RbCeCl5 [C2/c] was studied in r2SCAN+rVV10, where its minimum Ce–Cl interatomic distance equals 2.55 Å and its minimum Rb–Cl interatomic distance equals 3.27 Å.
Within DFT (r2SCAN), Ra2CaPoO6 [Fm-3m] is found to have a minimum Po–O interatomic distance of 2.05 Å, a minimum Ca–O interatomic distance of 2.30 Å and a minimum Ra–O interatomic distance of 3.07 Å.